Calculated properties

Compound & Symmetry & Functional & Result \\
\hline
intermetallic Mg$_{2}$AgIn & P4/mmm, #123 & DFT (r2SCAN) & energy above hull 16 meV/atom; cohesive energy 2.33 eV/atom; states at Fermi level 0.31 per eV per atom; unenhanced Sommerfeld coefficient 2.88 mJ/(mol K²); density 5.54 g/cm³ \\
intermetallic GdCu$_{4}$In & F-43m, #216 & DFT (r2SCAN) & energy above hull 0.0 meV/atom; cohesive energy 3.94 eV/atom; states at Fermi level 0.02 per eV per atom; unenhanced Sommerfeld coefficient 0.36 mJ/(mol K²); density 9.34 g/cm³ \\
Y2IrPd3Ge4 & P4mm & DFT (r2SCAN) & energy above hull 29 meV/atom; cohesive energy 5.13 eV/atom; states at Fermi level 0.48 per eV per atom; unenhanced Sommerfeld coefficient 11.3 mJ/(mol K²); density 8.94 g/cm³; formation energy with spin-orbit coupling -0.808 eV/atom \\
PbCuOsO5 & C2/c & DFT (r2SCAN) & energy above hull 33 meV/atom; cohesive energy 4.69 eV/atom; states at Fermi level 0.10 per eV per atom; unenhanced Sommerfeld coefficient 1.84 mJ/(mol K²); density 8.36 g/cm³; formation energy with spin-orbit coupling -1.021 eV/atom \\